AuKPo [P4/nmm, No. 129] / r2SCAN+rVV10 / unit cell volume (6 atoms) 188.5 Å³
Cs2GeF2Br2Cl2 [Fmmm] / DFT-r2SCAN / unit cell volume 1082 Å³ / number of formula units Z 4
BaBi2ZrO6 [R-3] / optB88-vdW / unit cell volume (hexagonal axes) 524.3 Å³ / number of atoms in the cell 30 / volume per atom 17.48 Å³
Nb2B3 [Cmcm, No. 63] / DFT-r2SCAN / unit-cell volume 201.8 Å³ / number of atoms in the cell 20
MgLa5 [C2/m, No. 12] / DFT-r2SCAN / unit cell volume (12 atoms) 412.9 Å³ / volume per atom 34.41 Å³
LaKS2 [R-3m, No. 166] / revTPSS / volume of the conventional unit cell (hexagonal axes, 12 atoms) 350.8 Å³
cubic perovskite PbGeO3 / DFT-PBE / conventional cell volume (5 atoms) 60.59 Å³
RaBaO4 [Pnma, No. 62] / r2SCAN+rVV10 / unit cell volume 412.1 Å³ / number of formula units Z 4
Ag2LiMg4 [R-3m, No. 166] / SevenNet-0 (machine-learned potential) / cell volume (hexagonal axes) 434.2 Å³ / number of atoms in the cell 21
PtC [R-3m] / r2SCAN+rVV10 / volume of the conventional unit cell (hexagonal axes, 12 atoms) 128.6 Å³
In2Ga3Sb5 [R3m, No. 160] / SevenNet-0 (machine-learned potential) / cell volume (hexagonal axes) 978.3 Å³ / number of formula units Z 3
Zr3HfN4 [P-6m2, No. 187] / DFT-PBEsol / cell volume V 93.44 Å³ / number of formula units Z 1
Hf5C4O [R-3m] / DFT-r2SCAN / cell volume V (hexagonal axes, 30 atoms) 372.4 Å³ / volume per atom 12.41 Å³
Co2Si [Fm-3m, No. 225] / DFT-HSE06 / unit cell volume 141.6 Å³ / number of atoms in the cell 12 / volume per atom 11.80 Å³
RbK2H3 [Immm] / DFT-PBEsol / unit-cell volume (12 atoms) 293.1 Å³ / volume per atom 24.42 Å³
Ba2GeS3 [C2/c, No. 15] / BLYP / unit cell volume 767.2 Å³ / number of atoms in the cell 24 / volume per atom 31.97 Å³
Al8Cu4Y [I4/mmm, No. 139] / rev-vdW-DF2 / cell volume 400.2 Å³ / number of formula units Z 2
Ga2ZnSeTe3 [P1, No. 1] / PET-OMat-S (machine-learned potential) / cell volume V 210.4 Å³ / number of atoms in the cell 7
SiB2O5 [P2_1, No. 4] / r2SCAN+rVV10 / unit cell volume (Z = 2) 181.9 Å³
NbSe5 [C2/m, No. 12] / rev-vdW-DF2 / unit cell volume (Z = 4) 540.2 Å³
FePdCo2 [P2_1/m, No. 11] / DFT-PBEsol / volume of the unit cell (Z = 2) 95.19 Å³
AlTi4 [I4/mmm, No. 139] / PET-OMat-S (machine-learned potential) / cell volume V 169.3 Å³ / number of atoms in the cell 10
KAu [P-6m2] / MS1 / unit cell volume 78.41 Å³ / number of formula units Z 1 / volume per atom 39.20 Å³
NiW [P4/mmm, No. 123] / PW91 / unit-cell volume (2 atoms) 26.89 Å³ / volume per atom 13.44 Å³
Si7Ge2Sn5 [R3m, No. 160] / DFT-r2SCAN / cell volume (hexagonal axes, 42 atoms) 1069 Å³
AuAgY2Sr2Se6 [Amm2, No. 38] / DFT-HSE06 / unit-cell volume (Z = 2) 615.1 Å³ / volume per atom 25.63 Å³
IrRu2Ti4 [P-1, No. 2] / PET-OMat-S (machine-learned potential) / volume of the conventional unit cell (14 atoms) 209.3 Å³
PdNiCo14 [Amm2, No. 38] / DFT-r2SCAN / cell volume V 350.4 Å³ / number of atoms in the cell 32
ScTlP2Se7 [C2, No. 5] / r2SCAN+rVV10 / unit-cell volume 622.8 Å³ / number of atoms in the cell 22
ordered In0.5Ga0.5AlSe3 [Cm, No. 8] / DFT-r2SCAN / unit cell volume 566.8 Å³ / number of atoms in the cell 20
ordered Hf0.5Ti1.5SiC3 [P3m1, No. 156] / PET-MAD-S 1.6 (machine-learned potential) / unit cell volume (12 atoms) 151.1 Å³
PdAuNiSn [P3m1] / SCAN / cell volume V 70.81 Å³ / number of formula units Z 1 / volume per atom 17.70 Å³